Computed values

SrIr2O6 (Pnma), (201) surface
functional: r²SCAN
work function Φ: 4.5 eV

La-Sc-Zn compound La₃Sc₂Zn₃ (No. 71)
functional: r²SCAN
V/N: 26 Å3/atom

Ag-Au-Zn compound Ag₉Au₂Zn (No. 123)
functional: r²SCAN
unscreened free-carrier plasma energy ħω_p: 7.71 eV
minimum unscreened plasma energy over polarizations: 7.63 eV
localized surface plasmon resonance quality factor −ε1/ε2 at 633 nm: 7.3
fraction of incident sunlight absorbed by an opaque specimen: 11 %
visible light transmittance of a 10 nm film: 52 %
energy width ΔE of the hyperbolic window: 0.00 eV

Cs₂LiTbCl₆ (cesium lithium terbium chloride) (No. 225)
functional: r2SCAN+rVV10
mean atoms-in-molecules (AIM) basin volume for Cs: 36.3 Å³
mean atoms-in-molecules (AIM) basin volume for Li: 3.7 Å³
mean atoms-in-molecules (AIM) basin volume for Tb: 15.2 Å³
mean atoms-in-molecules (AIM) basin volume for Cl: 31.6 Å³

MgSn2O5 (Cmcm)
functional: HSE06
magnetization M: 0.0 Bohr magnetons per atom

Y-Pt-Ni compound Y₄PtNi₃ (No. 139)
functional: SevenNet-l3i5 (machine-learned potential)
Voigt–Reuss–Hill shear modulus: 18.89 GPa
aggregate Young's modulus Y (VRH): 52.77 GPa
C11: 111.0 GPa
C12: 79.33 GPa
C13: 64.31 GPa
C33: 127.2 GPa

Nb₂Ba₄TeO₁₂ (No. 160)
functional: r²SCAN
mean atoms-in-molecules (AIM) basin volume for Ba: 21.8 Å³
mean atoms-in-molecules (AIM) basin volume for Nb: 9.4 Å³
mean atoms-in-molecules (AIM) basin volume for Te: 8.7 Å³
mean atoms-in-molecules (AIM) basin volume for O: 13.4 Å³

BaW₂O₆ (barium tungsten oxide) (No. 12)
functional: AFQMC on cohesion (against r2SCAN)
ΔE_coh (AFQMC − DFT): 0.03 eV atom⁻¹

ScInO3 (R-3)
functional: r²SCAN
bulk elastic modulus: 183 GPa

dinickel orthosilicate spinel
functional: r²SCAN
E_form: -2.0 eV atom⁻¹
experiment: formation enthalpy -328 kcal/mol (spinel, 298 K)

Ag₃MnI₆O₁₈ (No. 2)
functional: r²SCAN
μ0M: 0.11 T

Na5TcO6 (C2/m)
functional: r²SCAN
m*_DOS (electrons): 3.4 m₀
effective conduction band density of states (300 K): 1.6e+20 per cm³
splitting between the lowest and second-lowest conduction bands: 0.16 eV
hole effective mass: 17 m₀
mdh*: 31 m₀
effective DOS Nv (T = 300 K): 4.3e+21 per cm³

C6H12Cl2GeSe2 (Cmc21)
functional: HSE06
calculated band-gap energy: 3.3 eV

La-Rh-Bi compound LaRhBi₂ (No. 129)
functional: r2SCAN+rVV10
mean Bader charge on lanthanum atoms: 1.48 e
mean Bader charge on rhodium atoms: -0.71 e
mean Bader charge on bismuth atoms: -0.39 e

Pt2Si on c-BN(001)
functional: r²SCAN
interface energy E_int: 4.25 J m⁻²

Ag₅AtF₄ (No. 12)
functional: r²SCAN
principal component of the electric field gradient at the astatine site: -55.0 ×10²¹ V/m²
EFG asymmetry parameter η at the At site: 0.71

Ba2Sn (Pnma), C on Sn's site, in the growth that favours it most
functional: r2SCAN with HSE06 band edges
formation energy with the Fermi level at midgap: 2.58 eV

PbK₂P₄O₁₂ (No. 82)
functional: r²SCAN
ΔE_hull: 0.0 meV per atom
cohesive energy Ec: 5.08 eV atom⁻¹
theoretical density: 3.53 g cm⁻³
formation energy with SOC: -2.316 eV atom⁻¹
experiment: density 3.524 g/cm³ (tetragonal, X-ray diffraction)

Cu2ZnSiS4 (Pc), Zn 2p core level, reference: zinc, in space group 194
functional: r²SCAN
VBM-referenced binding energy (BE): 1021.97 eV
core-level shift: 0.17 eV
initial-state CLS: -0.90 eV
core-hole screening contribution to the binding energy shift: 1.06 eV

Sn₂Pb₃S₃Se₂ (No. 160), under 2 GPa
functional: GGA-PBEsol
lowest optical phonon frequency at Γ (imaginary shown as negative): 37.79 1/cm

Na3Ag3Zn2NiO6 (P31m)
functional: r²SCAN
magnetization M: 0.2 Bohr magnetons per atom

BaSnSb₂ (barium tin antimonide) (No. 140)
functional: r2SCAN+rVV10
resistivity–mean free path product along the worst axis: 113 ×10⁻¹⁶ Ω m²

CsGe (cesium germanide) (No. 142)
functional: r²SCAN
stiffness matrix element C11: 23.8 GPa
stiffness matrix element C12: 10.8 GPa
stiffness matrix element C13: 9.7 GPa
stiffness matrix element C33: 26.2 GPa
stiffness matrix element C44: 8.4 GPa
stiffness matrix element C66: 9.4 GPa

Ho₂Mo₂C₃ (holmium molybdenum carbide) (No. 12)
functional: r2SCAN + spin-orbit coupling
remark: The undoped crystal's own electrons and holes change the coefficient by 10 μV/K or more up to 10²¹ per cm³ at 300 K, up to 10²¹ at 600 K and up to 10²¹ at 900 K, and the second set's often at heavier doping and lower temperature too. Those values, of which some even have their sign reversed, hang on the overlap, and on giving electrons and holes the same relaxation time. r2SCAN can close a real gap
intrinsic carrier concentration at 300 K: 1.7e+21 per cm³
intrinsic carrier concentration at 600 K: 1.8e+21 per cm³
intrinsic carrier concentration at 900 K: 2e+21 per cm³